First-principles data

Formula	Space group	Case	Method	Remark	Defect formation energy with E_F halfway between the VBM and CBM [eV]
BaTb2S4	Pnma	barium-on-terbium antisite defect, Wyckoff 4c, x = 0.07, y = 0.25, z = 0.39, in the chemical potential limit that most favors the defect	r2SCAN+rVV10 with HSE06 band edges	further charges may be stable	0.80
ordered In0.5Ga1.5O3	Cm	gallium interstitial, at the chemical potential limit most favorable to the defect	r2SCAN with HSE06 band edges	further charges may be stable; The perfect crystal gains by a distortion that a defect or a carrier set off in another calculation, so it is probably unstable at 0 K, and these numbers are for the undistorted form	-2.54
Y3CuGeS7	P63	Mg on Cu's site, in the growth that favours it most	r2SCAN with HSE06 band edges	-	0.98
LaZn3As3	Pnma	magnesium substitutional on lanthanum, at the chemical potential limit most favorable to the defect	r2SCAN with HSE06 band edges	-	0.60
wurtzite MgTe	-	antimony substitutional on tellurium, at the chemical potential limit most favorable to the defect	r2SCAN+rVV10 with HSE06 band edges	-	0.80
ordered Mg0.25Hg0.25Cd0.5S	I-42m	missing cadmium atom, at the chemical potential limit most favorable to the defect	r2SCAN+rVV10 with HSE06 band edges	-	2.27
GaPSeS3	P1	selenium interstitial, at the chemical potential limit most favorable to the defect	r2SCAN with HSE06 band edges	further charges may be stable	1.27
β-Ge3N4	P63/m	germanium-on-nitrogen antisite defect, Wyckoff site 6h, x = 0.33, y = 0.3, z = 0.25, in equilibrium with the competing phases the compound would decompose into	r2SCAN with HSE06 band edges	further charges may be stable	4.70
K3Au3Sb2	R-3m	terbium substitutional on gold, at the chemical potential limit most favorable to the defect	r2SCAN+rVV10 with HSE06 band edges	-	2.41
Ba2In5P5	Pnma	sulfur substitutional on phosphorus, Wyckoff 4c, x = 0.38, y = 0.25, z = 0.51, in the chemical potential limit that most favors the defect	r2SCAN+rVV10 with HSE06 band edges	-	1.09
ordered CaHf0.5Zr0.5O3	P21/c	missing calcium atom, at the chemical potential limit most favorable to the defect	r2SCAN with HSE06 band edges	further charges may be stable	0.44
CdP2	Pna21	selenium substitutional on phosphorus, at (0.01, 0.73, 0.15) on Wyckoff site 4a, growth optimized to form this defect	r2SCAN with HSE06 band edges	further charges may be stable	1.50
BeCN2	I-42d	iron substitutional on beryllium, assuming phase equilibrium with the bulk decomposition products	r2SCAN with HSE06 band edges	-	1.02
CdAsP	I212121	selenium substitutional on phosphorus, at the chemical potential limit most favorable to the defect	r2SCAN with HSE06 band edges	-	0.83